Calculated properties

formula	symmetry	case	theory	remark	result
orthorhombic Ba2SiO4	-	with r2SCAN cell and atomic positions	CAM-B3LYP	-	computed band gap 9.71 eV
Ti2ZrMoC4	R3m	(11-20) surface, 7.8 Å film	BEEF-vdW	doubtful: it includes the strain energy of another functional's geometry	γ_surf 3.02 J/m2
tetragonal GaAgSiSe4	I-4	-	r²SCAN+rVV10	-	number of electrons in occupied 4d states per Ag atom 9.8; VBM-referenced center of mass of the occupied Ag 4d partial DOS -2.90 eV; number of electrons in occupied 4s states per Ga atom 1.0; VBM-referenced center of mass of the occupied Ga 4s partial DOS -7.25 eV; number of electrons in occupied 4p states per Ga atom 1.7; number of electrons in occupied 3p states per Si atom 2.3
tetragonal AlZn4Sc5	P4/mmm	-	DFT-r2SCAN	-	C11 117 GPa; C12 63.0 GPa; C13 67.3 GPa; C33 113 GPa; C44 79.5 GPa; C66 79.3 GPa
rhombohedral ScP2S6	R3	-	r²SCAN+rVV10	-	3d-projected local density of states at the Fermi level per eV per scandium atom 0.096; 3p-projected local density of states at the Fermi level per eV per phosphorus atom 0.099; 3p-projected local density of states at the Fermi level per eV per sulfur atom 0.70
PdAsS	P213	-	DFT-r2SCAN	-	ΔH_f -0.41 eV per atom
xenotime-type ScAsO4	-	neutral As monovacancy, 36-site supercell	DFT-PBEsol	-	net spin magnetization integrated over the cell 1 Bohr magnetons; maximum atom-resolved spin moment 0.369 Bohr magnetons
orthorhombic CH2N5Rb	Pnma	-	r²SCAN+rVV10 shifted to the HSE06 gap	-	n(0) 1.67; ε_inf 2.80; n at 589 nm 1.70; birefringence in the long-wavelength limit 0.263; optical anisotropy Δn (589 nm) 0.280; ν_d 42
monoclinic ordered NbRhSn0.5Ge0.5	Pm	-	DFT-r2SCAN	-	mean Bader charge on niobium atoms 1.35 e; mean Bader charge on rhodium atoms -1.30 e; mean Bader charge on tin atoms 0.09 e; mean Bader charge on germanium atoms -0.20 e
tetragonal Ti2Ba3S6	I4/mmm	ε_biax = +1% in the (001) plane, all other strains zero	DFT-r2SCAN	doubtful: the k-mesh, or the interpolation on it, may be too coarse	minimum optical phonon frequency ω_min at the Γ point (imaginary modes negative) -119.3 1/cm
Ti2Pd3Sb	C2/m	-	DFT-r2SCAN	-	ΔH_f -0.54 eV per atom
cubic Pt3Nb	Pm-3m	biaxial ε_∥ = -0.5%, (001) plane	DFT-PBEsol	-	computed band gap 0.00 eV
cubic Cr5AlSe8	F-43m	-	DFT-r2SCAN	-	modulus of rigidity 32.6 GPa; Young modulus 85.9 GPa; Poisson ratio (ν) 0.31; calculated density 5.12 g/cm3; bulk modulus B 77.2 GPa; universal anisotropy index A^U 0.18
monoclinic CrO2F2	P2_1/c	-	r²SCAN+rVV10	-	chromium electric field gradient (V_zz) -5.58 ×10²¹ V/m²; (V_xx − V_yy)/V_zz at the Cr site 0.90; absolute value of the nuclear quadrupole coupling constant of chromium 20.2 MHz; highest Cr NQR frequency 11.4 MHz
Lu(SeO3)Cl	Pnma	-	DFT-r2SCAN	-	mean vibrational wavenumber of the Lu sublattice 128 1/cm; mean vibrational wavenumber of the Se sublattice 260 1/cm; mean vibrational wavenumber of the Cl sublattice 149 1/cm; mean vibrational wavenumber of the O sublattice 437 1/cm
Y2TeS2	Immm	carriers: holes	PBEsol, with the gap widened to HSE06's	-	electronic dielectric constant with a scissor shift to the HSE06 band gap 6.1; total (electronic + ionic) dielectric constant with the gap shifted to that of HSE06 14.6
monolayer ZrS3 stacked on monolayer ZrNCl	-	-	HSE06 with r²SCAN's spin-orbit shift	-	computed band gap E_g of ZrNCl 2.88 eV; computed band gap E_g of ZrS3 2.01 eV
orthorhombic UNd2S5	Pnma	-	DFT-r2SCAN	-	modulus of rigidity 41.5 GPa; Young modulus 106 GPa; Poisson ratio (ν) 0.27; calculated density 6.23 g/cm3; bulk modulus B 76.5 GPa; universal anisotropy index A^U 0.08
monoclinic Mo2MgO7	P2_1	conduction electrons	HSE06 + SOC	The electrons are so heavy that they may hop rather than move in bands, which the calculation assumes	Seebeck coefficient S at T = 900 K and doping concentration 1e+18 cm⁻³ -816 uV/K; Seebeck coefficient S at T = 900 K and doping concentration 1e+19 cm⁻³ -618 uV/K; Seebeck coefficient S at T = 900 K and doping concentration 1e+20 cm⁻³ -420 uV/K; Seebeck coefficient S at T = 900 K and doping concentration 1e+21 cm⁻³ -222 uV/K
hexagonal Rh2SbTe	P-6m2	-	DFT-r2SCAN	-	number of electrons in occupied 4d states per Rh atom 8.4; DOS-weighted average of E − E_F over occupied Rh 4d states -2.74 eV; number of electrons in occupied 5s states per Sb atom 1.6; DOS-weighted average of E − E_F over occupied Sb 5s states -10.17 eV; number of electrons in occupied 5p states per Sb atom 3.1; DOS-weighted average of E − E_F over occupied Sb 5p states -4.02 eV
amorphous In83Zn17 oxide	-	-	r²SCAN+rVV10	a learned potential made the glass	mass density (ρ) 6.691 g/cm3; Young modulus 108.835 GPa; average cation coordination 5.366; bond length (mean) 2.135 Å; formation energy relative to the pure elements -1.736 eV per atom
hexagonal La2O3	P-3m1	N on O's site next to Y on La's site	DFT-HSE06	the host may rearrange around N_O–Y_La(+4); the host may rearrange around N_O–Y_La(+3)	transition level (+4/+3) above E_v 1.67 eV; transition level (+4/+3) below E_c 3.63 eV
MoNi3–ZnO(0001) interface	-	-	DFT-r2SCAN	-	interfacial energy γ 2.00 J/m2
CuGa3As2Se2	P-4m2	at 300 K	DFT-r2SCAN	-	a-axis lattice thermal conductivity of a single 100 nm grain 6.0 W m⁻¹ K⁻¹; κ_L ∥ b (within one 100 nm grain) 6.0 W m⁻¹ K⁻¹; lattice contribution to the thermal conductivity along c within one grain of size 100 nm 2.8 W m⁻¹ K⁻¹